{"formula": "AlBiCu₂Se₄", "sg": "#121", "xc": "mBJ", "hole mass (harmonic mean over directions) [m_e]": 0.725}
{"formula": "FeTa₂V (110) surface", "sg": "#123", "case": "6.5 Å film", "xc": "PBEsol+SOC", "net moment [μB/atom]": 0.32}
{"formula": "Ag₂BeS₄Sn", "sg": "#82", "case": "at 300 K", "xc": "r2SCAN", "cubic forces at classical thermal displacements percent of harmonic": 21, "four phonon percent of heat carrying phonons scattering": 30, "tunnelling percent of conductivity": 11}
{"formula": "Ag3ScSb2S6", "sg": "R-3", "xc": "r2SCAN+rVV10", "energy of formation [eV/atom]": -0.58}
{"formula": "LaCdB5O10", "sg": "P21/c", "xc": "r2SCAN", "energy of formation [eV/atom]": -2.71}
{"formula": "S₈Sb₃Tl₃Zr", "sg": "#166", "xc": "r2SCAN+rVV10", "mean electron mass [m_e]": 0.20}
{"formula": "half-Heusler YPdBi", "sg": "F-43m", "case": "(110) surface, ending in YPdBi over YPdBi", "xc": "r2SCAN", "tensile surface stress averaged over directions [N/m]": 1.1}
{"formula": "amorphous Fe73Hf15Si12", "xc": "r2SCAN", "remark": "a learned potential made the glass", "density [g/cm³]": 8.884, "mean coordination": 12.56, "mean bond length [Å]": 2.661, "formation energy [eV/atom]": -0.071}
{"formula": "Mg₃Sn₂", "sg": "#167", "xc": "r2SCAN", "unscreened plasma energy of free electrons [eV]": 2.62, "least unscreened plasma energy over polarisations [eV]": 1.68, "lowest plasmon [eV]": 12.41, "sunlight absorbed by an opaque piece [%]": 45, "daylight through a 10 nm film [%]": 13, "width of hyperbolic range [eV]": 0.08}
{"formula": "MnP-type molybdenum monoarsenide (101) surface", "xc": "r2SCAN", "adsorption energy of C by r2SCAN [eV]": 2.71, "adsorption energy of O by r2SCAN [eV]": -0.53, "adsorption energy of C less that of O by r2SCAN [eV]": 3.25}
{"formula": "Sr3Ag2", "sg": "R-3", "xc": "r2SCAN", "resistivity at 300 K (a) [μΩ cm]": 50, "resistivity at 300 K (c) [μΩ cm]": 31}
{"formula": "alpha-diarsenic tritelluride", "sg": "#12", "case": "Cr(Te) (site 3 of 3), 1 in 18", "xc": "MS2", "remark": "doubtful: the moment doesn't fit the electron count, so bands are partly filled on this k-mesh", "net spin moment of the cell [μB]": 3, "largest spin moment on one atom [μB]": 3.173}
{"formula": "GdPd2Si", "sg": "Pnma", "case": "(010) surface, ending in Pd over GdSi", "xc": "r2SCAN", "tensile surface stress averaged over directions [N/m]": 0.4}
{"formula": "BiNi₂SbSc₂", "sg": "#6", "xc": "HSE06", "calculated band gap [eV]": 0.32}
{"formula": "MnRu₂Si", "sg": "#123", "xc": "r2SCAN", "mean Bader charge (Ru) [e]": -0.67, "mean Bader charge (Mn) [e]": 0.78, "mean Bader charge (Si) [e]": 0.56}
{"formula": "B₄CoGd", "sg": "#55", "case": "Mössbauer hyperfine parameters of 155Gd", "xc": "r2SCAN", "isomer shift against a source in SmPd3 (Gd) [mm/s]": 0.49, "quadrupole coupling (Gd) [mm/s]": -1.14, "field gradient Vzz (Gd) [×10²¹ V/m²]": -2.59, "field gradient's asymmetry (Gd)": 0.05}
{"formula": "GdO₆Sc₃", "sg": "#7", "xc": "r2SCAN", "energy of formation [eV/atom]": -3.78}
{"formula": "Cu2PuO2(PO4)2", "sg": "C2/m", "xc": "r2SCAN", "elastic constant (C11) [GPa]": 109, "elastic constant (C12) [GPa]": 84.1, "elastic constant (C13) [GPa]": 48.4, "elastic constant (C22) [GPa]": 196, "elastic constant (C23) [GPa]": 53.8, "elastic constant (C33) [GPa]": 173}
{"formula": "BrPbSbSr", "sg": "#160", "xc": "r2SCAN+rVV10", "energy of formation [eV/atom]": -1.29}
{"formula": "Hf₅Se₃Zr", "sg": "#146", "xc": "HSE06", "energy of formation [eV/atom]": -0.90}
{"formula": "Re₃Ti/a-Al₂O₃ gate stack", "xc": "r2SCAN with HSE06 band edges", "remark": "a learned potential made the glass; doubtful", "hole barrier [eV]": 4.458}
{"formula": "C₄N₅Se₃", "sg": "#2", "case": "-2% biaxial strain in the (001) plane", "xc": "LDA", "calculated band gap [eV]": 0.00}
{"formula": "ordered Hg₀.₅Cd₀.₅Te", "sg": "#8", "xc": "r2SCAN and r2SCAN+rVV10", "highest polar longitudinal frequency [cm-1]": 157}
{"formula": "Gd₃NbO₄S₃", "sg": "#33", "xc": "r2SCAN", "field gradient Vzz (Nb) [×10²¹ V/m²]": 13.9, "field gradient's asymmetry (Nb)": 0.80, "quadrupole coupling size (Nb) [MHz]": 107, "highest NQR line (Nb) [MHz]": 16.9}
{"formula": "ordered ZnTe₀.₅Se₀.₅", "sg": "#8", "case": "V(Te), site 2a at 0.68 0 0.54", "xc": "HSE06", "remark": "further charges may be stable", "transition level above valence band (+2/0) [eV]": 1.03, "transition level below conduction band (+2/0) [eV]": 1.07, "transition level above valence band (0/-2) [eV]": 1.79, "transition level below conduction band (0/-2) [eV]": 0.31}
{"formula": "S₄SrY₂", "sg": "#63", "case": "Zr(Y)", "xc": "r2SCAN+rVV10 with HSE06 band edges", "remark": "further charges may be stable", "transition level above valence band (+1/0) [eV]": 1.86, "transition level below conduction band (+1/0) [eV]": 0.38}
{"formula": "HgO₇S₂", "sg": "#14", "xc": "r2SCAN", "energy above hull [meV/atom]": 0.0, "cohesive energy [eV/atom]": 3.78, "density [g/cm³]": 4.44, "formation energy with spin-orbit coupling [eV/atom]": -1.148}
{"formula": "I41md NbP(101) on Pm-3m RbGeI3(110)", "xc": "r2SCAN+rVV10", "shortest distance across [Å]": 2.38, "interface dipole [eV]": -1.09}
{"formula": "InPd₃", "sg": "#221", "case": "+1.5% biaxial strain in the (111) plane", "xc": "r2SCAN", "volume [Å³/atom]": 16.2}
{"formula": "Hf₂Ir₂Sn", "sg": "#127", "xc": "r2SCAN", "interband ε2 (3 eV)": 17, "interband ε2 (5 eV)": 14}
{"formula": "Nb₄Zn₅", "sg": "#139", "xc": "r2SCAN", "interband ε2 (0.5 eV)": 65, "interband ε2 (0.75 eV)": 41, "interband ε2 (1 eV)": 34, "interband ε2 (1.25 eV)": 25, "interband ε2 (1.5 eV)": 22, "interband ε2 (2 eV)": 19}
{"formula": "2H-moly disulfide", "case": "Pd(Mo)", "xc": "HSE06", "transition level above valence band (0/-1) [eV]": 0.62, "transition level below conduction band (0/-1) [eV]": 0.84}